First-principles data

* KRb3F6 (C2/m, monoclinic): DFT (r2SCAN) atomic volume 22.8 Å³/atom
* Y5ScN6 (C2/m), interstitial Sc: hybrid DFT (HSE06) (remark: further charges may be stable) (+3/+2) level relative to the valence band maximum 1.07 eV, (+3/+2) level's depth below the conduction band minimum 0.00 eV, (+2/+1) level relative to the valence band maximum 1.07 eV, (+2/+1) level's depth below the conduction band minimum 0.00 eV, (+1/0) level relative to the valence band maximum 1.07 eV, (+1/0) level's depth below the conduction band minimum 0.00 eV
* SnBeSb2 (I-42d, tetragonal), (101) slab, top layer half a layer of Sb, then Be: r²SCAN+rVV10 surface relaxation Δz of the outer Sb atoms (relative to the slab center, outward positive) -0.09 angstrom
* Al3Ag5Mg2 (C2/m, monoclinic): DFT (r2SCAN) (remark: metallic, and in good metals electrons carry most of the heat) K/μ 2.77, longitudinal acoustic velocity 4.49 km s⁻¹, sound velocity v_T (shear mode) 2.21 km s⁻¹, average speed of sound 2.49 km s⁻¹, θ_Debye 283 K, minimum lattice thermal conductivity κ_min 0.72 W m⁻¹ K⁻¹